Simulation summary

Task: estimate the r²SCAN result for NiTa4P (P4/mcc).
Answer: interband ε2 (3 eV) 20 and interband ε2 (5 eV) 12

Task: estimate the r²SCAN result for PdCo2Te2 (I4/mmm).
Answer: formation energy 0.20 eV per atom